First-principles data

LiAlSn2As4 (I-4); r²SCAN+rVV10; calculated Kane energy of the transition across the least direct gap: 5.30 eV
Ca3MgN4Ti (Pnna, no. 52); r2SCAN meta-GGA; calculated Kane energy of the transition across the least direct gap: 0.00 eV
Br3ClLi2O4 (P1, no. 1), gap: HSE06, wavelength: 589, thickness: 500; r²SCAN+rVV10; calculated Kane energy of the transition across the least direct gap: 0.01 eV
MoS4W (P-6m2, no. 187); r²SCAN+D4; calculated Kane energy of the transition across the least direct gap: 0.04 eV; calculated height of the onset of absorption above the band gap: 0.56 eV